formula, symmetry, case, theory, remark, result, experiment
rhombohedral Sr2PdZn, "R3m, rhombohedral", -, r2SCAN+rVV10, -, optical reflectivity R at 450 nm 49 %; optical reflectivity R at 550 nm 60 %; optical reflectivity R at 633 nm 66 %; optical reflectivity R at 650 nm 67 %, -
a-Hf18.18N18.18O45.45Si18.18, -, "oxygen self-interstitial, mean over sites", hybrid DFT (HSE06), this method failed its lab check in oxides; a learned potential made the glass, (0/+1) CTL above the VBM 0.83 eV; (0/+1) CTL below the CBM 3.56 eV; (-1/0) CTL above the VBM 2.00 eV; (-1/0) CTL below the CBM 2.39 eV; (-2/-1) CTL above the VBM 1.27 eV; (-2/-1) CTL below the CBM 3.11 eV, -
tetragonal CaMoO4, "I41/amd, tetragonal", -, DFT (r2SCAN), -, dω/dP of the highest-frequency phonon 6.3 cm-1/GPa; Gruneisen parameter of the highest phonon mode 0.53; lowest Grüneisen parameter among modes from 50 cm-1 upward -10.7; bulk modulus 80 GPa, CaMoO4 (I41/a): bulk modulus = 83 GPa
GdSbTe3, R3m, -, hybrid DFT (HSE06), -, calculated E_g (direct) 1.22 eV, -
hexagonal Sr2ZnCuAs2, "P-6m2, hexagonal", -, DFT-PBEsol, -, lowest q = 0 optical phonon frequency ν_opt (minus sign if imaginary) -35.66 cm-1, -
NbAs(001) on top of ZnSb(100), -, -, r2SCAN+rVV10, -, minimum interfacial distance 2.69 angstrom, -
NaHSe, P21/m, -, DFT-PBEsol, -, shear sound speed (polycrystalline) 1.527 km s⁻¹; Debye temperature (elastic) 191.9 K, -
rhombohedral Sr3Pt7B2, "R-3m, rhombohedral", -, DFT (r2SCAN), -, calculated energy gap including spin-orbit interaction 0.00 eV, -